compound, symmetry, case, theory, surface ionization potential [eV]
barium scandium oxide Ba2Sc2O5, Pbam, "(010)-oriented surface, O termination above BaSc, from the bulk band edges", hybrid DFT (HSE06), 4.5
magnesium zirconium oxide MgZr2O5, Cmcm, "(110)-oriented surface, 2 O termination above O, from the bulk band edges", DFT (r2SCAN), 7.0
lanthanum zinc oxide La2Zn2O5, Pnma, "(010)-oriented surface, ZnO termination above O, from the bulk band edges", hybrid DFT (HSE06), 5.4
SrCu2S2, Pnma, "(100) surface, ending in S over 2 Sr, from the bulk band edges", DFT (r2SCAN), 3.6
Cd3ZnTe4, I-42m, "(110) surface, ending in CdZnTe2 over Te, from the bulk band edges", r²SCAN+rVV10, 5.5
MgCdGe2As4, I-4, "(101)-oriented surface, half a layer of As termination above Cd, from the bulk band edges", r²SCAN+rVV10, 4.8
C24H24Cl6Cu2N4O8, P-1, "(010)-oriented surface, H (out of CH2) termination above H (out of CH), C (out of CH2), H (out of CH), Cl (out of HCl), CO (out of C3OH), half a layer of H, Cl (out of N2Cl) and C, from the bulk band edges", r²SCAN+rVV10, 5.6
CdSbP, C2, "(100)-oriented surface, 8.8 Å slab", HISS, 5.4
Ba2HgO2Br2, C2/m, "(010) surface, 6.4 Å film", r²SCAN+D4, 5.1
calcium copper zinc phosphide Ca2CuZn2P3, P63/mmc, "(0001)-oriented surface, Zn termination above P, from the bulk band edges", DFT (r2SCAN), 3.9
zinc beryllium telluride Zn3BeTe4, P-43m, "(210)-oriented surface, half a layer of Zn termination above Te, Zn (out of ZnBe) and Te, from the bulk band edges", r²SCAN+rVV10, 5.0
GaAl4P2As3, I-4m2, "(100)-oriented surface, 5.9 Å slab", r²SCAN+rVV10, 5.7